First-principles data

[HSE06] MgHf2Pt4Zn (space group R-3m): cell volume (hexagonal axes) = 401.0 Å³, number of atoms in the cell = 24
[EAM (force field)] FeCo2Pd2Pt (space group Cm, No. 8): cell volume (Z = 4) = 313.5 Å³
[r²SCAN+rVV10] Rb2PtBr4 (space group I4/mmm): cell volume (14 atoms) = 501.3 Å³
[r²SCAN-L] Hf2ZrN4 (space group C2/m, No. 12): cell volume (Z = 2) = 185.8 Å³